DFT results

tetragonal CrF4Sr (I4/mcm) was studied in r2SCAN+U (remark: the magnetic order is undecided), where its net magnetic moment equals 0.7 μB/atom.
Within r²SCAN, Mo2AlSi3 (P4mm) is found to have a net magnetic moment of 0.0 μB/atom.
BeAl3ZrN5 (R3m) was studied in r²SCAN, where its net magnetic moment equals 0.0 μB/atom.
Within r2SCAN+D3, Sr2CdCl4F2 (P-4m2) is found to have a net magnetic moment of 0.0 μB/atom.
Na2CaCuH5 (I4/mcm) was studied in r²SCAN, where its net magnetic moment equals 0.0 μB/atom.
orthorhombic BiCaLi (Pnma) was studied in r²SCAN, where its net magnetic moment equals 0.0 μB/atom.
Within r²SCAN, hexagonal Fe3Ga2Ge (P6/mmm) (remark: the magnetic order is undecided) is found to have a net magnetic moment of 1.0 μB/atom.
Within r²SCAN, orthorhombic BiF6Y (Amm2) is found to have a net magnetic moment of 0.0 μB/atom.